1. CaLaNiSi (space group R3m, no. 160): r²SCAN+rVV10 Bader volume averaged over Ca sites 21.9 Å^3, Bader volume averaged over La sites 40.6 Å^3, Bader volume averaged over Ni sites 20.6 Å^3, Bader volume averaged over Si sites 24.3 Å^3
2. SrCa3Te2S2 (space group Cmmm, no. 65), +0.75% biaxial strain in the (001) plane: AK13 calculated smallest direct gap 3.046 eV
3. amorphous Ge27In15Te58: r²SCAN+rVV10 (remark: a learned potential made the glass; its conductivities tend to be high) minimum thermal conductivity at room temperature (Cahill-Pohl model) 0.27 W/m-K, high-temperature limit of the Cahill-Pohl minimum thermal conductivity 0.28 W/m-K, longitudinal sound speed c_L 2.47 km/s, shear-wave velocity V_S 1.33 km/s
4. β-germanium(IV) nitride, Sb substituting for Ge, in equilibrium with the phases into which the crystal would decompose: r²SCAN with HSE06 band edges formation energy at the VBM for charge state +1 0.68 eV, formation energy at the VBM for charge state -1 6.63 eV